* cadmium hafnium tin oxide (Cd4Hf3SnO12) (P-1, #2): PBEsol conventional cell volume 245.2 Å³, number of atoms in the cell 20
* ordered SnSe0.5Te0.5 (R-3m, #166): PBEsol conventional cell volume (hexagonal axes) 343.1 Å³, number of atoms in the cell 12
* Ni2CoPd intermetallic (P4/mmm, #123): PBE conventional cell volume 48.37 Å³, number of atoms in the cell 4
* Sr3FeGe2O9 (P-3m1, #164): r²SCAN+U conventional cell volume 168.6 Å³, number of atoms in the cell 15, volume per atom 11.24 Å³
* PuNTe (P4/nmm, #129): rVV10 conventional cell volume (6 atoms) 123.1 Å³, volume per atom 20.52 Å³
* wurtzite-derived MgGeN2: PET-MAD-S 1.6 (machine-learned potential) conventional cell volume (Z = 4) 188.1 Å³
* fluorite-type MgF2: r2SCAN conventional cell volume 119.3 Å³, number of atoms in the cell 12
* Zr4SiCN4 (P63mc, #186): r2SCAN conventional cell volume (Z = 2) 236.8 Å³